Within DFT (PBEsol), LaCo$_{2}$B$_{2}$ [I4/mmm] is found to have a unit-cell volume of 128.3 Å³, a number of atoms in the cell of 10 and a volume per atom of 12.83 Å³.
MgZnIn [F-43m] was studied in DFT (PBEsol), where its unit-cell volume equals 255.4 Å³, its number of formula units Z equals 4 and its volume per atom equals 21.29 Å³.